Within r²SCAN, Ni9ScLa2 (R-3m) is found to have a worst-axis resistivity scaling figure of merit ρ_0 × λ of 35.4 ×10⁻¹⁶ Ω m².
Within r²SCAN, Sc3Mg4Al (Immm) is found to have a worst-axis resistivity scaling figure of merit ρ_0 × λ of 23.4 ×10⁻¹⁶ Ω m².
Ga2Ru4CrSc (P4/mmm) was studied in r²SCAN, where its worst-axis resistivity scaling figure of merit ρ_0 × λ equals 22.4 ×10⁻¹⁶ Ω m².
Fe5TaTi6 (Immm) was studied in r²SCAN, where its worst-axis resistivity scaling figure of merit ρ_0 × λ equals 14.8 ×10⁻¹⁶ Ω m² and its transport spin polarisation equals -22 %.
Within r2SCAN+rVV10, Ta2Se3S (P-6m2) is found to have a worst-axis resistivity scaling figure of merit ρ_0 × λ of 108 ×10⁻¹⁶ Ω m² and a transport spin polarisation of 14 %.
Within r²SCAN, InPt3Na2 (R-3m) is found to have a worst-axis resistivity scaling figure of merit ρ_0 × λ of 16.3 ×10⁻¹⁶ Ω m².
Hf2Sb (I4/mmm) was studied in r²SCAN, where its worst-axis resistivity scaling figure of merit ρ_0 × λ equals 23.1 ×10⁻¹⁶ Ω m².
YbAgSi (P-62m) was studied in r²SCAN, where its worst-axis resistivity scaling figure of merit ρ_0 × λ equals 21.6 ×10⁻¹⁶ Ω m² and its transport spin polarisation equals 36 %.
Cu3BaS3 (R-3) was studied in r²SCAN, where its worst-axis resistivity scaling figure of merit ρ_0 × λ equals 101 ×10⁻¹⁶ Ω m².
ZnMg4Sr (Pmma) was studied in r²SCAN, where its worst-axis resistivity scaling figure of merit ρ_0 × λ equals 30.2 ×10⁻¹⁶ Ω m².
RhLaGeSi (P21/m) was studied in r²SCAN, where its worst-axis resistivity scaling figure of merit ρ_0 × λ equals 27.1 ×10⁻¹⁶ Ω m².
NiLaGe3 (I4mm) was studied in r²SCAN, where its worst-axis resistivity scaling figure of merit ρ_0 × λ equals 47.5 ×10⁻¹⁶ Ω m².